Calculated properties

compound & space group & theory & result \\
\hline
trigonal EuPa2O6 & P-3m1 & HSE06 & computed VBM–CBM gap 0.3 eV \\
monoclinic Mg3In4Sn & C2/m & r2SCAN & heat of formation 0.0 eV per atom \\